When URh2Cd2 (space group I4/mmm) is calculated with r²SCAN, the formation energy from the elements is -0.4 eV per atom. When Al(SCN)S (space group Pmn2_1) is calculated with r²SCAN+rVV10 (remark: without LO-TO splitting), the top zone-centre optical mode is 2096 cm⁻¹. When hexagonal NbB2 is calculated with LDA+SOC, the electronic density of states near the Fermi level (within about 0.2 eV) is 0.342 states/eV per atom and the average Fermi velocity is 8.205 10⁵ m/s. When ferroelectric CsH2PO4 is calculated with HSE, the calculated smallest direct band-gap energy Eg,dir is 7.16 eV. When Rb2Pt3O8 (space group R-3m) is calculated with r²SCAN+rVV10, the mass density is 7.13 g/cm^3, the decomposition energy ΔEd (compound minus competing phases) is 15 meV atom⁻¹, the E_coh is 4.19 eV per atom and the D(EF) is 0.06 per eV per atom. When a V_Ga× center (site 3 of 3) in InGa3O6 (space group Cm) (supercell of 30 atoms) is calculated with GGA-PBE, the net magnetic moment of the simulation cell (spin only) is 2.999 μ_B and the maximum local spin moment is 0.625 μ_B. When TiReTc (space group P-3m1) (wavelength: 633, thickness: 10) is calculated with GGA-PBEsol, the lowest of the three principal plasma energies is 5.03 eV, the principal plasma energy ratio ħω_p,mid/ħω_p,max is 0.93, the R(633 nm) is 63 %, the quasi-static Q_LSPR (−ε1/ε2) at 633 nm is 0.00, the perceptual lightness L* is 83 and the red–green coordinate a* is 1. Measurements on MgHg2 (I4/mmm) find a superconducting temperature of 4 K (tI6 (MoSi2)). We ran isotropic Eliashberg theory in r²SCAN on MgHg2 (space group I4/mmm) and found that its superconducting critical temperature Tc (isotropic Migdal–Eliashberg, r2SCAN) is 0.9 K.